We ran r²SCAN + SOC on SrNi2AsN (Cmcm) and found that its orbital moments (spins along c, Ni) is 0.039 μB.

We ran r²SCAN + SOC on Ni2PtAl (I-4m2) and found that its orbital moments (spins along c, Pt) is 0.050 μB and its orbital moments (spins along a, Pt) is 0.032 μB.

When TiMnCo2Ir2In2 (P-4m2) is calculated with r²SCAN + SOC, the orbital moments (spins along c, Ti) is -0.001 μB and the orbital moments (spins along a, Ti) is -0.008 μB.

We ran r²SCAN + SOC on VMnAl (I4mm) and found that its orbital moments (spins along c, V) is -0.019 μB and its orbital moments (spins along a, V) is -0.019 μB.

When Cr3RhIr4 (I4/mmm) is calculated with r²SCAN + SOC, the orbital moments (spins along c, Rh) is 0.042 μB and the orbital moments (spins along a, Rh) is 0.051 μB.

We ran r²SCAN + SOC on Fe2CoNi8 (C2/m) and found that its orbital moments (spins along b, Co) is 0.061 μB.

When V3Cr3Ga2 (R32) is calculated with r²SCAN + SOC, the orbital moments (spins along c, V) is -0.020 μB and the orbital moments (spins along a, V) is -0.021 μB.

We ran r²SCAN + SOC on Hf2MnFe (Fm-3m) and found that its orbital moments (spins along a, Hf) is -0.047 μB, its orbital moments (spins along a, Mn) is -0.052 μB and its orbital moments (spins along a, Fe) is 0.070 μB.

When MnRh4 (I4/m) is calculated with r²SCAN + SOC, the orbital moments (spins along c, Rh) is -0.006 μB and the orbital moments (spins along a, Rh) is -0.009 μB.

When CuCrO2 (C2/m) is calculated with r²SCAN + SOC, the orbital moments (spins along b, Cr) is -0.023 μB.

We ran r²SCAN + SOC on Fe2Ni8Cu (C2/m) and found that its orbital moments (spins along b, Cu) is 0.005 μB.

When Fe2TaS3 (P21/m) is calculated with r²SCAN + SOC, the orbital moments (spins along b, Ta) is -0.051 μB.

When FeNi (Pmmn) is calculated with r²SCAN + SOC, the orbital moments (spins along a, Ni) is 0.042 μB and the orbital moments (spins along c, Ni) is 0.050 μB.

We ran r²SCAN + SOC on YCuMnTe3 (Cmcm) and found that its orbital moments (spins along b, Cu) is 0.003 μB and its orbital moments (spins along c, Cu) is 0.004 μB.

When CsCrW2O8 (P-3m1) is calculated with r²SCAN + SOC, the orbital moments (spins along [0.50 1 0.02], Cr) is -0.044 μB.

When Fe5NiRh6 (Cmmm) is calculated with r²SCAN + SOC, the orbital moments (spins along b, Ni) is 0.080 μB and the orbital moments (spins along c, Ni) is 0.085 μB.

When CrNiRuRh (Pmmm) is calculated with r²SCAN + SOC, the orbital moments (spins along a, Cr) is -0.005 μB, the orbital moments (spins along a, Ni) is 0.052 μB, the orbital moments (spins along b, Cr) is 0.001 μB and the orbital moments (spins along b, Ni) is 0.049 μB.

We ran r²SCAN + SOC on TiIrSn (F-43m) and found that its orbital moments (spins along a, Ti) is -0.059 μB.

When Sc2FePdC (P4/mmm) is calculated with r²SCAN + SOC, the orbital moments (spins along c, Pd) is 0.010 μB and the orbital moments (spins along a, Pd) is 0.007 μB.

When TiMnRh4Zn2 (P4/mmm) is calculated with r²SCAN + SOC, the orbital moments (spins along b, Rh) is -0.013 μB and the orbital moments (spins along a, Rh) is 0.000 μB.

When VMn2Rh3 (Pmmm) is calculated with r²SCAN + SOC, the orbital moments (spins along c, V) is 0.005 μB and the orbital moments (spins along b, V) is 0.004 μB.

We ran r²SCAN + SOC on V6CrSi (Pm-3) and found that its orbital moments (spins along a, V) is -0.003 μB and its orbital moments (spins along a, Cr) is -0.017 μB.

We ran r²SCAN + SOC on CrTeBr (P3m1) and found that its orbital moments (spins along c, Br) is 0.002 μB and its orbital moments (spins along a, Br) is 0.002 μB.

When CoRu2Al3 (P4/mmm) is calculated with r²SCAN + SOC, the orbital moments (spins along a, Ru) is 0.003 μB and the orbital moments (spins along c, Ru) is 0.000 μB.

When RuPdPt6 (P4/mmm) is calculated with r²SCAN + SOC, the orbital moments (spins along a, Pd) is 0.014 μB and the orbital moments (spins along c, Pd) is 0.006 μB.

When MnFe15 (Pm-3m) is calculated with r²SCAN + SOC, the orbital moments (spins along a, Mn) is 0.003 μB.

We ran r²SCAN + SOC on La3Co4Si4 (I-43m) and found that its orbital moments (spins along a, La) is -0.002 μB and its orbital moments (spins along a, Co) is 0.031 μB.

We ran r²SCAN + SOC on MnFe2PtN (P4/mmm) and found that its orbital moments (spins along c, Pt) is 0.102 μB and its orbital moments (spins along c, N) is 0.002 μB.

When TaVF6 (R-3m) is calculated with r²SCAN + SOC, the orbital moments (spins along c, Ta) is 0.013 μB, the orbital moments (spins along c, V) is -0.033 μB, the orbital moments (spins along a, Ta) is -0.252 μB and the orbital moments (spins along a, V) is -0.032 μB.

When ZrCo2Ni4 (I4/mmm) is calculated with r²SCAN + SOC, the orbital moments (spins along c, Co) is 0.075 μB, the orbital moments (spins along c, Ni) is 0.028 μB, the orbital moments (spins along a, Co) is 0.067 μB and the orbital moments (spins along a, Ni) is 0.027 μB.

We ran r²SCAN + SOC on CrZrF6 (I4/mmm) and found that its orbital moments (spins along c, Cr) is -0.039 μB.

We ran r²SCAN + SOC on LuMnSi (Pnma) and found that its orbital moments (spins along a, Lu) is 0.000 μB.